formula; space group; case; functional; remark; result
C14H24Cl2N4O10; P-1; -; r2SCAN+rVV10 shifted to the HSE06 gap; -; "index of refraction at 17° to the b-axis for a wavelength of 589 nm 1.56; refractive index at 589 nm at 39° to the c axis 1.73; refractive index at 589 nm for light polarized at 7° to a 1.76"
Na2PdO2; Immm; O-site C (C(O)), in the growth that favours it most; r2SCAN with HSE06 band edges; -; energy of defect formation with the Fermi level at the gap centre 6.30 eV
SbPOF8; P21/c; -; HSE06+D3; -; "calculated minimum direct band gap 7.72 eV; density 3.18 g cm⁻³; energy relative to competing phases -5 meV/atom"
m-ZrO2; -; Zr-site Ti next to Zr-site Si (Ti(Zr)–Si(Zr)); HSE06 hybrid DFT; "some electrons of Si_Zr–Ti_Zr(-3) may be the host's own; shallow levels aren't counted"; most negative stable charge state -3 e